Simulation summary

Calculations on sphalerite ZnTe with PET-OMat-S (machine-learned potential) yield a volume of the unit cell of 236.3 Å³, a number of formula units Z of 4 and a volume per atom of 29.54 Å³.
Calculations on TaAs [I41md] with SevenNet-0+D3(BJ) (machine-learned potential) yield a unit cell volume of 136.4 Å³ and a number of atoms in the cell of 8.